At the r2SCAN level, orthorhombic PtLa<sub>2</sub>Si<sub>3</sub> in Fmmm shows an interband ε2 (0.5 eV) of 24, an interband ε2 (0.75 eV) of 22, an interband ε2 (1 eV) of 15, an interband ε2 (1.25 eV) of 15, an interband ε2 (1.5 eV) of 16 and an interband ε2 (2 eV) of 19.
At the r2SCAN+rVV10 with HSE06 band edges level, a SrZrN<sub>2</sub>(10-14)/CaCN<sub>2</sub>(11-20) heterostructure shows a valence offset (film less substrate) of 1.31 eV and a conduction offset (film less substrate) of -2.39 eV.
According to HSE06, orthorhombic IrSi (+1.5% axial strain in the [010] direction) has a theoretical band gap of 0.00 eV.
According to rev-vdW-DF2, tetragonal PbHgCuAgTe<sub>4</sub> in I-4 has a density of states within about 0.2 eV of the Fermi level of 0.295 states/eV per atom.
At the r2SCAN level, Sc2C3N6 in C2/m shows a lattice constant a of 13.62 Å, a lattice constant b of 3.507 Å and a lattice constant c of 5.061 Å.
According to HSE06, HgIn4Se3 in Pmn21 has a theoretical least direct gap of 0.26 eV, a theoretical band gap with spin-orbit coupling of 0.16 eV and a theoretical least direct gap with spin-orbit coupling of 0.24 eV.
At the PBEsol+DMFT level, rhombohedral Al<sub>2</sub>ScRhS<sub>6</sub> in R-3 shows a largest lasting moment of a d shell in the paramagnet of 0.036 μB and a largest instantaneous moment of a d shell of 1.150 μB.
According to isotropic Eliashberg theory in r2SCAN, orthorhombic AlHf<sub>3</sub>C in Cmcm has a superconducting temperature by isotropic Eliashberg theory of 0.2 K.
At the HSE06 level, Rb4CdU3O12 in Im-3m shows a theoretical band gap of 3.81 eV.
At the r2SCAN level, gamma0-MgLi<sub>2</sub>SiO<sub>4</sub> (T = 300 K) shows a frequency below which heat is carried (50%) of 82 cm-1 and a frequency below which heat is carried (90%) of 182 cm-1.
According to r2SCAN, dilute boron on the silicon site (B<sub>Si</sub>) in orthorhombic TiSi in Cmcm (remark: with a chemical potential of -0.54 eV for the replaced atom) has a heat of solution from its element of -0.15 eV.
At the r2SCAN level, a single aluminum impurity atom in ZrAl3-type Pd<sub>3</sub>Mn (remark: it replaces Mn; with a chemical potential of -1.28 eV for the replaced atom) shows a heat of solution from its element of -2.28 eV.